{"compound": "As2 H6 Si3", "space_group": "I2_13", "method": "r²SCAN", "cell volume V (Z = 4) [Å³]": 1080, "volume per atom [Å³]": 24.54}
{"compound": "CaNiN", "space_group": "P42/mmc", "method": "PET-OMat-S (machine-learned potential)", "cell volume V [Å³]": 89.26, "number of atoms in the cell": 6}
{"compound": "Mg2 N3 Nb1", "space_group": "Cmc2_1", "method": "HSE06", "cell volume V [Å³]": 312.5, "number of atoms in the cell": 24, "volume per atom [Å³]": 13.02}
{"compound": "CsVN2", "space_group": "Immm", "method": "r²SCAN", "cell volume V [Å³]": 365.8, "number of formula units Z": 4}
{"compound": "In5BiSe9", "space_group": "Cm", "method": "rev-vdW-DF2", "cell volume V (Z = 2) [Å³]": 793.0, "volume per atom [Å³]": 26.43}
{"compound": "Se1 Te3 Zn4", "space_group": "Pmm2", "method": "r2SCAN+rVV10", "cell volume V [Å³]": 213.0, "number of formula units Z": 1, "volume per atom [Å³]": 26.62}
{"compound": "Ca4 O12 Ti3 Zr1", "space_group": "P-1", "method": "HSE06", "cell volume V (20 atoms) [Å³]": 230.6, "volume per atom [Å³]": 11.53}
{"compound": "Ga3 O5 Rb1", "space_group": "Pna2_1", "method": "r²SCAN", "cell volume V [Å³]": 532.4, "number of formula units Z": 4, "volume per atom [Å³]": 14.79}
{"compound": "Co1 Fe1 Ni1 Pd1", "space_group": "Pmmm", "method": "PBEsol", "cell volume V (Z = 1) [Å³]": 47.10}
{"compound": "Cl1 La1 Te1", "space_group": "Pmmn", "method": "r2SCAN+D3(BJ)", "cell volume V [Å³]": 224.0, "number of formula units Z": 2}
{"compound": "B4 Si3", "space_group": "Pm", "method": "r²SCAN", "cell volume V (Z = 3) [Å³]": 271.9, "volume per atom [Å³]": 12.95}
{"compound": "Hf1 N6 Ti4 V1", "space_group": "P3m1", "method": "PBEsol", "cell volume V [Å³]": 114.1, "number of atoms in the cell": 12}
{"compound": "PbFCl-type strontium fluorobromide", "method": "HSEsol", "cell volume V (6 atoms) [Å³]": 127.0}
{"compound": "In7 Li3 P8", "space_group": "I-4m2", "method": "r2SCAN+rVV10", "cell volume V (Z = 2) [Å³]": 821.2}
{"compound": "As1 Ga3 N4", "space_group": "R3m", "method": "PBEsol", "cell volume V (hexagonal axes) [Å³]": 296.9, "number of atoms in the cell": 24, "volume per atom [Å³]": 12.37}
{"compound": "MgZnO2", "space_group": "P3m1", "method": "r²SCAN", "cell volume V [Å³]": 141.7, "number of atoms in the cell": 12, "volume per atom [Å³]": 11.81}
{"compound": "Hg4 S1 Se3", "space_group": "Pm", "method": "optB86b-vdW", "cell volume V [Å³]": 213.8, "number of formula units Z": 1}
{"compound": "Cs1 N28 Si14 Ti2 W5", "space_group": "Pm", "method": "r²SCAN", "cell volume V (50 atoms) [Å³]": 663.5, "volume per atom [Å³]": 13.27}
{"compound": "Ca2 S1 Te1", "space_group": "P6_3/mmc", "method": "r2SCAN+rVV10", "cell volume V [Å³]": 217.8, "number of formula units Z": 2}
{"compound": "Al1 B3 Mg6 S12", "space_group": "Pm", "method": "PBE", "cell volume V (Z = 1) [Å³]": 421.9}
{"compound": "Pt4 Rh1 Ti1", "space_group": "C2/m", "method": "r²SCAN", "cell volume V (12 atoms) [Å³]": 178.9, "volume per atom [Å³]": 14.91}
{"compound": "Ba24GaV7O40", "space_group": "I-4m2", "method": "r2SCAN+U", "cell volume V (Z = 2) [Å³]": 2513}
{"compound": "SrV3O8", "space_group": "C2/m", "method": "r²SCAN", "cell volume V [Å³]": 338.9, "number of formula units Z": 2, "volume per atom [Å³]": 14.12}
{"compound": "Cu1 In1 Ni2", "space_group": "I-4m2", "method": "PBEsol", "cell volume V (Z = 2) [Å³]": 102.5}
{"compound": "As5 Ga3 In2", "space_group": "Imm2", "method": "r²SCAN", "cell volume V [Å³]": 498.6, "number of formula units Z": 2}
{"compound": "Al2 Co4 Cu1 Ru1", "space_group": "Cmmm", "method": "PBEsol", "cell volume V [Å³]": 183.0, "number of formula units Z": 2}
{"compound": "Au2 Ca1 Sn2 Y1", "space_group": "P-3m1", "method": "PET-MAD-S 1.6 (machine-learned potential)", "cell volume V [Å³]": 145.7, "number of formula units Z": 1, "volume per atom [Å³]": 24.29}
{"compound": "Ba1 Mg1 Pt2 Zn1", "space_group": "I-4m2", "method": "PET-MAD-S 1.6 (machine-learned potential)", "cell volume V [Å³]": 216.0, "number of atoms in the cell": 10}
{"compound": "half-Heusler TiCoSb", "space_group": "F-43m", "method": "r2SCAN+D3", "cell volume V (12 atoms) [Å³]": 197.3, "volume per atom [Å³]": 16.44}
{"compound": "La2MgTiO6", "space_group": "P21/c", "method": "r²SCAN", "cell volume V (20 atoms) [Å³]": 244.4, "volume per atom [Å³]": 12.22}
{"compound": "O2 Sr2 Te2 Zr1", "space_group": "I4/mmm", "method": "LDA", "cell volume V (Z = 2) [Å³]": 299.7, "volume per atom [Å³]": 21.41}
{"compound": "B2 TaMo", "method": "PW91", "cell volume V [Å³]": 33.82, "number of atoms in the cell": 2, "volume per atom [Å³]": 16.91}